DFT results

r²SCAN predicts that PbLaPaO2 (space group I4mm) has a L* of 69, a CIELAB a* (+ red, − green) of -3, a CIELAB b* of -1 and a CIELAB chroma C* of 3.
r²SCAN+rVV10 gives Hf$_{2}$SbSe$_{2}$ (space group R$\bar{3}$m, no. 166) a L* of 65, a CIELAB a* (+ red, − green) of -1, a CIELAB b* of -4 and a CIELAB chroma C* of 4.
r²SCAN predicts that YbNi$_{2}$P$_{2}$ (space group I4/mmm, no. 139) has a L* of 72, a CIELAB a* (+ red, − green) of 3, a CIELAB b* of 5 and a CIELAB chroma C* of 6.
r²SCAN gives FePtAl (space group Cmcm) a L* of 79, a CIELAB a* (+ red, − green) of 3, a CIELAB b* of 9 and a CIELAB chroma C* of 9.
r²SCAN predicts that La$_{2}$Cu$_{3}$AgAs$_{4}$ (space group P$\bar{4}$m2, no. 115) has a L* of 76, a CIELAB a* (+ red, − green) of 1, a CIELAB b* of -1 and a CIELAB chroma C* of 1.
r²SCAN predicts that YAgAl$_{3}$ (space group I$\bar{4}$m2, no. 119) has a L* of 79, a CIELAB a* (+ red, − green) of 0.00, a CIELAB b* of 0.00 and a CIELAB chroma C* of 0.00.
r²SCAN predicts that BaSrRh2Sn2 (space group P4mm) has a L* of 72, a CIELAB a* (+ red, − green) of 8, a CIELAB b* of 0.00 and a CIELAB chroma C* of 8.
r²SCAN predicts that La$_{2}$Ir$_{3}$Al$_{5}$ (space group Ibam, no. 72) has a L* of 72, a CIELAB a* (+ red, − green) of 3, a CIELAB b* of 1 and a CIELAB chroma C* of 3.
r²SCAN+rVV10 gives La$_{4}$As$_{2}$TeSe (space group P2/m, no. 10) a L* of 58, a CIELAB a* (+ red, − green) of -8, a CIELAB b* of -3 and a CIELAB chroma C* of 9.
r²SCAN predicts that GdFe$_{2}$Ge$_{2}$ (space group I4/mmm, no. 139) has a L* of 74, a CIELAB a* (+ red, − green) of 1, a CIELAB b* of 7 and a CIELAB chroma C* of 7.
r²SCAN predicts that ScPd6Al5 (space group Cmmm) has a L* of 75, a CIELAB a* (+ red, − green) of 1, a CIELAB b* of 0.00 and a CIELAB chroma C* of 1.
r²SCAN predicts that Y$_{3}$IrIn$_{3}$Si$_{2}$ (space group P$\bar{6}$2m, no. 189) has a L* of 75, a CIELAB a* (+ red, − green) of 4, a CIELAB b* of -3 and a CIELAB chroma C* of 5.